Calculated properties

| crystal | space group | case | expt. | functional | result |
|---|---|---|---|---|---|
| Ca2PdAuAs2 | P-6m2 | - | - | DFT (r2SCAN) | energy above hull 0.0 meV/atom; cohesive energy 3.93 eV/atom; states at Fermi level 0.21 per eV per atom; unenhanced Sommerfeld coefficient 3.00 mJ/(mol K²); density 6.72 g/cm³; formation energy with spin-orbit coupling -1.032 eV/atom |
| SrTi(PO4)2 | C2/c | - | - | DFT (r2SCAN) | vibrational entropy (50 K) 13 J/(mol K); vibrational entropy (100 K) 50 J/(mol K); vibrational entropy (200 K) 132 J/(mol K); vibrational entropy (298 K) 202 J/(mol K); vibrational entropy (600 K) 364 J/(mol K); vibrational entropy (1000 K) 503 J/(mol K) |
| Ru₂BiO₆ | P-31m, #162 | - | - | PBEsol+DMFT | electronic heat capacity coefficient γ 68.337 mJ/(mol K²) |
| AgHgBeInTe₄ | I-4, #82 | - | - | a learned potential, harmonic, at constant volume, on a structure that the potential relaxed and DFT didn't | harmonic heat capacity at 298 K by a learned potential 188.0 J/(mol K) |
| Sr₂Ga₅Ge₃ | P-4m2, #115 | - | - | DFT (r2SCAN) | energy above hull 85 meV/atom; cohesive energy 3.30 eV/atom; states at Fermi level 0.25 per eV per atom; unenhanced Sommerfeld coefficient 5.9 mJ/(mol K²); density 5.66 g/cm³ |
| Cu₂HgBeO₅ | P2, #3 | - | - | PET-OMat, harmonic, on a structure that the potential relaxed and DFT didn't | ratio of the lowest phonon gap's upper edge to its lower (1 if there is no gap) by a learned potential 1; zero-point energy by a learned potential 68.5 meV per atom; vibrational entropy at 298 K by a learned potential 179.1 J/(mol K) |
| TiCrC₂ | R3m, #160 | - | - | PBEsol+DMFT | electronic heat capacity coefficient γ 0.672 mJ/(mol K²) |
| RuAl₃ | P4/nmm, #129 | - | - | PBEsol+DMFT | electronic heat capacity coefficient γ 7.776 mJ/(mol K²) |
| nickel monoboride (NiB) | Cmcm, #63 | - | - | PBEsol+DMFT | electronic heat capacity coefficient γ 1.440 mJ/(mol K²) |
| Sr₂Pd₆SnAs | R-3m, #166 | - | - | DFT (r2SCAN) | energy above hull 87 meV/atom; cohesive energy 4.07 eV/atom; states at Fermi level 0.42 per eV per atom; unenhanced Sommerfeld coefficient 9.8 mJ/(mol K²); density 7.49 g/cm³; formation energy with spin-orbit coupling -0.635 eV/atom |
| Fe | Fm-3m | +0.5% uniaxial strain along [111] | unstrained Fe (α, Im-3m): Sommerfeld coefficient 5.02 mJ/(mol K²) (low temperature) | PBEsol+DMFT | electronic heat capacity coefficient γ 7.281 mJ/(mol K²) |
| Ca2AgAl6 | C2/m | - | - | DFT (r2SCAN) | energy above hull 60 meV/atom; cohesive energy 3.42 eV/atom; states at Fermi level 0.33 per eV per atom; unenhanced Sommerfeld coefficient 7.11 mJ/(mol K²); density 3.19 g/cm³ |
| Au2InBi | R-3m | - | - | DFT (r2SCAN) | energy above hull 70 meV/atom; cohesive energy 2.97 eV/atom; states at Fermi level 0.43 per eV per atom; unenhanced Sommerfeld coefficient 4.08 mJ/(mol K²); density 12.42 g/cm³; formation energy with spin-orbit coupling -0.061 eV/atom |
| MnCo₂Ni₅ | Fmm2, #42 | - | - | DFT (r2SCAN) | energy above hull 47 meV/atom; cohesive energy 4.56 eV/atom; states at Fermi level 0.74 per eV per atom; unenhanced Sommerfeld coefficient 14.00 mJ/(mol K²); density 8.84 g/cm³ |
| MgHf₂Rh₄Zn | R-3m, #166 | - | - | DFT (r2SCAN) | energy above hull 3 meV/atom; cohesive energy 5.61 eV/atom; states at Fermi level 0.17 per eV per atom; unenhanced Sommerfeld coefficient 3.28 mJ/(mol K²); density 11.52 g/cm³; formation energy with spin-orbit coupling -0.904 eV/atom |
| Zn₄P₆N₁₂Te | I-43m, #217 | - | - | DFT (r2SCAN) | vibrational entropy (50 K) 18 J/(mol K); vibrational entropy (100 K) 74 J/(mol K); vibrational entropy (200 K) 205 J/(mol K); vibrational entropy (298 K) 324 J/(mol K); vibrational entropy (600 K) 619 J/(mol K); vibrational entropy (1000 K) 881 J/(mol K) |